Computed values

crystal, symmetry, theory, remark, result
GaCu6Ge, #187, r²SCAN, -, interband ε2 (0.5 eV) 91; interband ε2 (0.75 eV) 41; interband ε2 (1 eV) 18; interband ε2 (1.25 eV) 9.4; interband ε2 (1.5 eV) 5.6; interband ε2 (2 eV) 16
Mo3Y on amorphous ZrO2, -, r2SCAN with HSE06 band edges, a learned potential made the glass; doubtful, hole barrier 4.334 eV